Computed values

Sn3Sb2Se3 (Pm-3m) by r2SCAN+rVV10 => unit cell volume (Z = 1) 215.8 Å³
PdPt3S4 (Fmmm, orthorhombic) by GGA-PBEsol => cell volume (Z = 4) 586.4 Å³
La3InGe (Fmmm, orthorhombic) by GGA-PBEsol => cell volume V (Z = 8) 1142 Å³
CuRh2Se4 (Fd-3m) by MACE-MPA-0 (machine-learned potential) => cell volume 1133 Å³, number of atoms in the cell 56
LiAg3 (Pm-3m) by GGA-PBEsol => unit-cell volume 63.86 Å³, number of atoms in the cell 4
Sr4NiAu (Pmc21) by r²SCAN => unit cell volume 447.5 Å³, number of atoms in the cell 12, volume per atom 37.29 Å³
ScTiCo2 (P4/mmm, tetragonal) by OFR2 => conventional cell volume 55.65 Å³, number of atoms in the cell 4, volume per atom 13.91 Å³
Sn6Si3C (R3m) by GFN1-xTB (tight binding) => conventional cell volume (hexagonal axes, 30 atoms) 763.5 Å³
Dy3Au3As4 (I-43d, cubic) by r²SCAN => volume of the unit cell (40 atoms) 850.8 Å³, volume per atom 21.27 Å³
SmSc2Pd3 (P4/mmm, tetragonal) by GGA-PBEsol => unit cell volume 113.3 Å³, number of atoms in the cell 6
Cs4Sb2O5 (Cm) by MACE-MPA-0+D3(BJ) (machine-learned potential) => cell volume V (22 atoms) 600.9 Å³
Ba6SbTe2Br3 (C2/m, monoclinic) by r2SCAN+rVV10 => cell volume V (Z = 2) 951.4 Å³
ZrNbZn2 (Amm2, orthorhombic) by MACE-MPA-0 (machine-learned potential) => unit cell volume 139.7 Å³, number of atoms in the cell 8
Cd5S4Te (R3m, rhombohedral) by GGA-PBEsol => unit-cell volume (hexagonal axes, 30 atoms) 795.3 Å³
KH3Se2O6 (Pbcn, orthorhombic) by PBE+D3 => volume of the conventional unit cell 640.8 Å³, number of formula units Z 4
AuSn2 (Fm-3m, cubic) by r²SCAN => unit cell volume 303.2 Å³, number of atoms in the cell 12